{"formula": "NaSrMnBr5", "sg": "C2/c", "xc": "r²SCAN+U+rVV10", "mean Na Bader volume [Å^3]": 11.4, "mean Sr Bader volume [Å^3]": 19.6, "mean Mn Bader volume [Å^3]": 15.2, "mean Br Bader volume [Å^3]": 44.6}
{"formula": "Pd6Ga2P", "sg": "P-62m", "xc": "r2SCAN meta-GGA", "mean Pd Bader volume [Å^3]": 15.9, "mean Ga Bader volume [Å^3]": 11.8, "mean P Bader volume [Å^3]": 12.0}
{"formula": "RuO(SO4)", "sg": "C2/c", "xc": "r2SCAN meta-GGA", "mean Ru Bader volume [Å^3]": 11.0, "mean S Bader volume [Å^3]": 3.5, "mean O Bader volume [Å^3]": 13.2}
{"formula": "Ca2PdAu3", "sg": "Pmm2", "xc": "r2SCAN meta-GGA", "mean Ca Bader volume [Å^3]": 13.7, "mean Pd Bader volume [Å^3]": 24.1, "mean Au Bader volume [Å^3]": 27.1}
{"formula": "C18H13ClN2O", "sg": "P-1", "xc": "r²SCAN+rVV10", "mean C Bader volume [Å^3]": 10.3, "mean H Bader volume [Å^3]": 5.9, "mean O Bader volume [Å^3]": 13.2, "mean N Bader volume [Å^3]": 19.1, "mean Cl Bader volume [Å^3]": 30.2}
{"formula": "MgFeO3", "sg": "Pnma", "xc": "r²SCAN+U", "mean Mg Bader volume [Å^3]": 4.8, "mean Fe Bader volume [Å^3]": 6.7, "mean O Bader volume [Å^3]": 12.0}
{"formula": "SrCaMg", "sg": "P4/nmm", "xc": "r2SCAN meta-GGA", "mean Sr Bader volume [Å^3]": 29.7, "mean Ca Bader volume [Å^3]": 22.7, "mean Mg Bader volume [Å^3]": 71.9}
{"formula": "CaLaMnTiO6", "sg": "Pc", "xc": "r²SCAN+U", "mean Ca Bader volume [Å^3]": 11.6, "mean La Bader volume [Å^3]": 17.1, "mean Mn Bader volume [Å^3]": 7.6, "mean Ti Bader volume [Å^3]": 6.7, "mean O Bader volume [Å^3]": 12.4}
{"formula": "CsSrTaSe4", "sg": "P21/m", "xc": "r²SCAN+rVV10", "mean Cs Bader volume [Å^3]": 39.5, "mean Sr Bader volume [Å^3]": 20.1, "mean Ta Bader volume [Å^3]": 15.7, "mean Se Bader volume [Å^3]": 40.5}
{"formula": "RbBaGaTe3", "sg": "Cmcm", "xc": "r²SCAN+rVV10", "mean Rb Bader volume [Å^3]": 30.3, "mean Ba Bader volume [Å^3]": 29.2, "mean Ga Bader volume [Å^3]": 19.1, "mean Te Bader volume [Å^3]": 53.6}
{"formula": "Sn3Ge2Te6", "sg": "R-3m", "xc": "r²SCAN+rVV10", "mean Sn Bader volume [Å^3]": 24.0, "mean Ge Bader volume [Å^3]": 21.4, "mean Te Bader volume [Å^3]": 35.8}
{"formula": "C6H2Br2N2O", "sg": "P212121", "xc": "r²SCAN+rVV10", "mean C Bader volume [Å^3]": 9.4, "mean H Bader volume [Å^3]": 6.4, "mean O Bader volume [Å^3]": 12.3, "mean N Bader volume [Å^3]": 14.7, "mean Br Bader volume [Å^3]": 33.6}
{"formula": "MnCoIr2", "sg": "I-4m2", "xc": "r2SCAN meta-GGA", "mean Mn Bader volume [Å^3]": 9.3, "mean Co Bader volume [Å^3]": 10.2, "mean Ir Bader volume [Å^3]": 16.6}
{"formula": "ScPtGe", "sg": "P-62m", "xc": "r2SCAN meta-GGA", "mean Sc Bader volume [Å^3]": 10.5, "mean Pt Bader volume [Å^3]": 24.1, "mean Ge Bader volume [Å^3]": 17.4}
{"formula": "WFeNi14", "sg": "P4/mmm", "xc": "r2SCAN meta-GGA", "mean W Bader volume [Å^3]": 13.2, "mean Fe Bader volume [Å^3]": 9.9, "mean Ni Bader volume [Å^3]": 10.8}
{"formula": "GdYS2F2", "sg": "P4mm", "xc": "r2SCAN meta-GGA", "mean Gd Bader volume [Å^3]": 14.7, "mean Y Bader volume [Å^3]": 13.1, "mean S Bader volume [Å^3]": 24.2, "mean F Bader volume [Å^3]": 11.5}
{"formula": "RbHg2O2", "sg": "P-1", "xc": "r2SCAN meta-GGA", "mean Rb Bader volume [Å^3]": 27.5, "mean Hg Bader volume [Å^3]": 25.7, "mean O Bader volume [Å^3]": 16.9}
{"formula": "TaNiSe5", "sg": "Cmcm", "xc": "r²SCAN+rVV10", "mean Ni Bader volume [Å^3]": 10.4, "mean Ta Bader volume [Å^3]": 12.4, "mean Se Bader volume [Å^3]": 25.4}
{"formula": "LaYCu4Sn4", "sg": "P4mm", "xc": "r2SCAN meta-GGA", "mean La Bader volume [Å^3]": 23.3, "mean Y Bader volume [Å^3]": 17.8, "mean Cu Bader volume [Å^3]": 16.9, "mean Sn Bader volume [Å^3]": 25.0}
{"formula": "Y2Ru5Ga9", "sg": "I4/mmm", "xc": "r2SCAN meta-GGA", "mean Y Bader volume [Å^3]": 14.6, "mean Ru Bader volume [Å^3]": 18.5, "mean Ga Bader volume [Å^3]": 14.4}
{"formula": "KCuSbI6", "sg": "C2", "xc": "r²SCAN+U+rVV10", "mean K Bader volume [Å^3]": 25.7, "mean Cu Bader volume [Å^3]": 17.1, "mean Sb Bader volume [Å^3]": 22.0, "mean I Bader volume [Å^3]": 49.6}
{"formula": "IrNb3Te6", "sg": "P6322", "xc": "r2SCAN meta-GGA", "mean Ir Bader volume [Å^3]": 19.8, "mean Nb Bader volume [Å^3]": 16.4, "mean Te Bader volume [Å^3]": 28.9}
{"formula": "Sr2SnS4", "sg": "Ama2", "xc": "r²SCAN+rVV10", "mean Sr Bader volume [Å^3]": 19.4, "mean Sn Bader volume [Å^3]": 17.3, "mean S Bader volume [Å^3]": 32.6}
{"formula": "BaCaRh2In4", "sg": "Amm2", "xc": "r2SCAN meta-GGA", "mean Ba Bader volume [Å^3]": 25.6, "mean Ca Bader volume [Å^3]": 15.3, "mean Rh Bader volume [Å^3]": 24.5, "mean In Bader volume [Å^3]": 25.7}